According to r²SCAN, Sr2MgPt3Sb4 (P-4m2, #115) has a volume-specific absorption cross-section σ_abs/V of a small sphere in H₂O (400–700 nm) of 18 μm²/μm³ and a volume-specific absorption cross-section σ_abs/V of a small sphere in H₂O (700–1350 nm) of 9.9 μm²/μm³. At the r²SCAN level, NiPt2Zn8 (Immm) shows a volume-specific absorption cross-section σ_abs/V of a small sphere in H₂O (400–700 nm) of 18 μm²/μm³ and a volume-specific absorption cross-section σ_abs/V of a small sphere in H₂O (700–1350 nm) of 3.6 μm²/μm³. At the r²SCAN level, VCr2Fe (F-43m) shows a volume-specific absorption cross-section σ_abs/V of a small sphere in H₂O (400–700 nm) of 11 μm²/μm³ and a volume-specific absorption cross-section σ_abs/V of a small sphere in H₂O (700–1350 nm) of 3.4 μm²/μm³. At the r²SCAN level, Mg3PdCu2 (P4/mmm, #123) shows a volume-specific absorption cross-section σ_abs/V of a small sphere in H₂O (400–700 nm) of 20 μm²/μm³ and a volume-specific absorption cross-section σ_abs/V of a small sphere in H₂O (700–1350 nm) of 1.9 μm²/μm³. At the r²SCAN level, Ti6Pt7Al16 (Fm-3m, #225) shows a volume-specific absorption cross-section σ_abs/V of a small sphere in H₂O (400–700 nm) of 13 μm²/μm³ and a volume-specific absorption cross-section σ_abs/V of a small sphere in H₂O (700–1350 nm) of 4.9 μm²/μm³. At the r²SCAN level, ZnGeAs2 (R3m) shows a volume-specific absorption cross-section σ_abs/V of a small sphere in H₂O (400–700 nm) of 6.3 μm²/μm³ and a volume-specific absorption cross-section σ_abs/V of a small sphere in H₂O (700–1350 nm) of 4.8 μm²/μm³. According to r²SCAN, Sc5Zr3N8 (R-3m, #166) has a volume-specific absorption cross-section σ_abs/V of a small sphere in H₂O (400–700 nm) of 24 μm²/μm³ and a volume-specific absorption cross-section σ_abs/V of a small sphere in H₂O (700–1350 nm) of 18 μm²/μm³. At the r²SCAN level, ScPt2Ga (P63/mmc, #194) shows a volume-specific absorption cross-section σ_abs/V of a small sphere in H₂O (400–700 nm) of 16 μm²/μm³ and a volume-specific absorption cross-section σ_abs/V of a small sphere in H₂O (700–1350 nm) of 6.8 μm²/μm³. According to r²SCAN+rVV10, VS2 (P63mc, #186) has a volume-specific absorption cross-section σ_abs/V of a small sphere in H₂O (400–700 nm) of 16 μm²/μm³ and a volume-specific absorption cross-section σ_abs/V of a small sphere in H₂O (700–1350 nm) of 5.3 μm²/μm³. At the r²SCAN level, Li2CaIn (Fm-3m, #225) shows a volume-specific absorption cross-section σ_abs/V of a small sphere in H₂O (400–700 nm) of 18 μm²/μm³ and a volume-specific absorption cross-section σ_abs/V of a small sphere in H₂O (700–1350 nm) of 11 μm²/μm³. According to r²SCAN, antiperovskite Sm3InN has a volume-specific absorption cross-section σ_abs/V of a small sphere in H₂O (400–700 nm) of 16 μm²/μm³ and a volume-specific absorption cross-section σ_abs/V of a small sphere in H₂O (700–1350 nm) of 2.6 μm²/μm³. At the r²SCAN level, Pd3Ga (I4/mcm, #140) shows a volume-specific absorption cross-section σ_abs/V of a small sphere in H₂O (400–700 nm) of 17 μm²/μm³ and a volume-specific absorption cross-section σ_abs/V of a small sphere in H₂O (700–1350 nm) of 4.7 μm²/μm³. According to r²SCAN, ZrPtAl2 (Cmcm, #63) has a volume-specific absorption cross-section σ_abs/V of a small sphere in H₂O (400–700 nm) of 15 μm²/μm³ and a volume-specific absorption cross-section σ_abs/V of a small sphere in H₂O (700–1350 nm) of 4.5 μm²/μm³. According to r²SCAN, AgInGa (Pmmm) has a volume-specific absorption cross-section σ_abs/V of a small sphere in H₂O (400–700 nm) of 10 μm²/μm³ and a volume-specific absorption cross-section σ_abs/V of a small sphere in H₂O (700–1350 nm) of 2.9 μm²/μm³. According to r²SCAN+rVV10, TiTaSe4 (P2/m) has a volume-specific absorption cross-section σ_abs/V of a small sphere in H₂O (400–700 nm) of 18 μm²/μm³ and a volume-specific absorption cross-section σ_abs/V of a small sphere in H₂O (700–1350 nm) of 7.0 μm²/μm³. According to r²SCAN, BaNiZn3 (Cmcm, #63) has a volume-specific absorption cross-section σ_abs/V of a small sphere in H₂O (400–700 nm) of 18 μm²/μm³ and a volume-specific absorption cross-section σ_abs/V of a small sphere in H₂O (700–1350 nm) of 5.0 μm²/μm³. At the r²SCAN level, Fe4Ir2GaSi (P-4m2, #115) shows a volume-specific absorption cross-section σ_abs/V of a small sphere in H₂O (400–700 nm) of 15 μm²/μm³ and a volume-specific absorption cross-section σ_abs/V of a small sphere in H₂O (700–1350 nm) of 5.5 μm²/μm³. At the r²SCAN level, Sc2Pt2Al (C2/c, #15) shows a volume-specific absorption cross-section σ_abs/V of a small sphere in H₂O (400–700 nm) of 19 μm²/μm³ and a volume-specific absorption cross-section σ_abs/V of a small sphere in H₂O (700–1350 nm) of 5.9 μm²/μm³. According to r²SCAN, Sc3Au2Hg3 (P-62m, #189) has a volume-specific absorption cross-section σ_abs/V of a small sphere in H₂O (400–700 nm) of 19 μm²/μm³ and a volume-specific absorption cross-section σ_abs/V of a small sphere in H₂O (700–1350 nm) of 5.1 μm²/μm³. According to r²SCAN, PtZnIn (F-43m, #216) has a volume-specific absorption cross-section σ_abs/V of a small sphere in H₂O (400–700 nm) of 29 μm²/μm³ and a volume-specific absorption cross-section σ_abs/V of a small sphere in H₂O (700–1350 nm) of 2.1 μm²/μm³. According to r²SCAN, TaPd6Ag (P4/mmm, #123) has a volume-specific absorption cross-section σ_abs/V of a small sphere in H₂O (400–700 nm) of 9.8 μm²/μm³ and a volume-specific absorption cross-section σ_abs/V of a small sphere in H₂O (700–1350 nm) of 3.4 μm²/μm³. At the r²SCAN level, ScAuIn2 (P4/mmm) shows a volume-specific absorption cross-section σ_abs/V of a small sphere in H₂O (400–700 nm) of 15 μm²/μm³ and a volume-specific absorption cross-section σ_abs/V of a small sphere in H₂O (700–1350 nm) of 5.3 μm²/μm³. According to r²SCAN, Sc6Zn2Ga (Immm, #71) has a volume-specific absorption cross-section σ_abs/V of a small sphere in H₂O (400–700 nm) of 23 μm²/μm³ and a volume-specific absorption cross-section σ_abs/V of a small sphere in H₂O (700–1350 nm) of 5.2 μm²/μm³. At the r²SCAN level, SrCa2In2Ge (Cmcm) shows a volume-specific absorption cross-section σ_abs/V of a small sphere in H₂O (400–700 nm) of 18 μm²/μm³ and a volume-specific absorption cross-section σ_abs/V of a small sphere in H₂O (700–1350 nm) of 6.8 μm²/μm³. At the r²SCAN level, Zr3FeRh2 (P4/mmm, #123) shows a volume-specific absorption cross-section σ_abs/V of a small sphere in H₂O (400–700 nm) of 15 μm²/μm³ and a volume-specific absorption cross-section σ_abs/V of a small sphere in H₂O (700–1350 nm) of 5.7 μm²/μm³. According to r²SCAN, Sc6Pt5Zn (Immm) has a volume-specific absorption cross-section σ_abs/V of a small sphere in H₂O (400–700 nm) of 30 μm²/μm³ and a volume-specific absorption cross-section σ_abs/V of a small sphere in H₂O (700–1350 nm) of 5.5 μm²/μm³. At the r²SCAN level, CuAuSi2 (P2/m, #10) shows a volume-specific absorption cross-section σ_abs/V of a small sphere in H₂O (400–700 nm) of 12 μm²/μm³ and a volume-specific absorption cross-section σ_abs/V of a small sphere in H₂O (700–1350 nm) of 6.6 μm²/μm³. At the r²SCAN level, Y3Ni3Ge (C2/m, #12) shows a volume-specific absorption cross-section σ_abs/V of a small sphere in H₂O (400–700 nm) of 20 μm²/μm³ and a volume-specific absorption cross-section σ_abs/V of a small sphere in H₂O (700–1350 nm) of 5.2 μm²/μm³. At the r²SCAN level, Sc5Mo2C7 (Cmmm, #65) shows a volume-specific absorption cross-section σ_abs/V of a small sphere in H₂O (400–700 nm) of 12 μm²/μm³ and a volume-specific absorption cross-section σ_abs/V of a small sphere in H₂O (700–1350 nm) of 5.9 μm²/μm³. According to r²SCAN, TiPd3Au4 (Immm, #71) has a volume-specific absorption cross-section σ_abs/V of a small sphere in H₂O (400–700 nm) of 12 μm²/μm³ and a volume-specific absorption cross-section σ_abs/V of a small sphere in H₂O (700–1350 nm) of 2.7 μm²/μm³. According to r²SCAN, ZrTiCu2 (P4/mmm) has a volume-specific absorption cross-section σ_abs/V of a small sphere in H₂O (400–700 nm) of 19 μm²/μm³ and a volume-specific absorption cross-section σ_abs/V of a small sphere in H₂O (700–1350 nm) of 6.2 μm²/μm³. According to r²SCAN, DyRh3C (Pm-3m) has a volume-specific absorption cross-section σ_abs/V of a small sphere in H₂O (400–700 nm) of 11 μm²/μm³ and a volume-specific absorption cross-section σ_abs/V of a small sphere in H₂O (700–1350 nm) of 3.6 μm²/μm³.